| Crystal | Symmetry | Functional | Volume of the unit cell [Å³] | Number of formula units Z |
|---|---|---|---|---|
| Cu2ZnSiS2Se2 | Fmm2 | DFT (LDA) | 597.3 | 4 |